Simulation summary

| crystal | space group | case | method | remark | result |
|---|---|---|---|---|---|
| macedonite (lead titanate) | - | Tl_Pb | HSE06 | - | transition level above valence band (+1/-1) 0.73 eV; transition level below conduction band (+1/-1) 2.39 eV |
| Ti2Ca2BaO7 | I4/mmm, No. 139 | v_O, 4e (0, 0, 0.3) | DD-RSH-CAM | further charges may be stable; The perfect crystal gains by a distortion that a defect or a carrier set off in another calculation, so it is probably unstable at 0 K, and these numbers are for the undistorted form | transition level above valence band (+2/+1) 4.38 eV; transition level below conduction band (+2/+1) 0.00 eV; transition level above valence band (+1/0) 4.38 eV; transition level below conduction band (+1/0) 0.00 eV |